First-principles data

compound	symmetry	method	formation energy per atom [eV per atom]
K2PdICl3	Amm2	r²SCAN+rVV10	-1.51
SrSn5	P6/mmm	SOGGA11	-0.42
Rb3Co2Cl8	R-3m	r²SCAN+U+rVV10	-1.52
LaMnF6	P21/c	r²SCAN+U	-3.62